First-principles data

We ran MACE-MPA-0 (machine-learned potential) on CuGa$_{2}$Te$_{4}$ (space group C2, monoclinic) and found that its cell volume (Z = 2) is 428.0 Å³ and its volume per atom is 30.57 Å³. We ran r2SCAN meta-GGA on Sn2Ni2Sm (space group No. 11) and found that its cell volume (10 atoms) is 194.2 Å³ and its volume per atom is 19.42 Å³. When Na6ZnSe2S2 (space group Cmc21) is calculated with r2SCAN meta-GGA, the cell volume (44 atoms) is 993.3 Å³. We ran SCAN+rVV10 on LiBeZrAu (space group F$\bar{4}$3m, cubic) and found that its cell volume is 239.4 Å³, its number of formula units Z is 4 and its volume per atom is 14.96 Å³.